Al2 B1 Ir6 (Fm-3m)
functional: vdW-DF-cx
density of states within about 0.2 eV of the Fermi level: 0.594 states/eV per atom

Al1 Ga1 Nb1 Ti1 (Pmmm)
functional: hybrid DFT (HSE06)
remark: doubtful: the k-mesh, or the interpolation on it, may be too coarse
density of states within about 0.2 eV of the Fermi level: 0.396 states/eV per atom

Ca3Cu4Ga4 (I-43m), (001) surface, 11.1 Å film
functional: DFT (PBEsol)
density of states within about 0.2 eV of the Fermi level: 0.670 states/eV per atom

Al3 Pt1 Ti2 (Cmmm), [100]–[010] shear strain: +4.5%
functional: LDA (VWN)
density of states within about 0.2 eV of the Fermi level: 0.699 states/eV per atom

Ag2 W5 (C2/m)
functional: hybrid DFT (HSE06)
density of states within about 0.2 eV of the Fermi level: 0.399 states/eV per atom

Pd1 V1 (Pm-3m)
functional: vdW-DF2
density of states within about 0.2 eV of the Fermi level: 1.542 states/eV per atom
largest spin moment on one atom: 1.849 μB

Pt3 Ti2 W1 (P3m1), P = 6 GPa
functional: DFT (PBEsol)
remark: doubtful: the average over energy may be far from the value at the Fermi level itself, and can even change the other way
density of states within about 0.2 eV of the Fermi level: 1.088 states/eV per atom

KU2Te6 (Immm)
functional: PBEsol+SOC
density of states within about 0.2 eV of the Fermi level: 1.433 states/eV per atom
largest spin moment on one atom: 1.558 μB
largest orbital moment on one atom, in size: 2.291 μB